First-principles data

At the r2SCAN meta-GGA level, O6 Pt1 Sr2 Te1 (C2/m) shows a ⟨d<sub>NN</sub>⟩ (Pt site, 4-fold coordination) of 2.018 Å.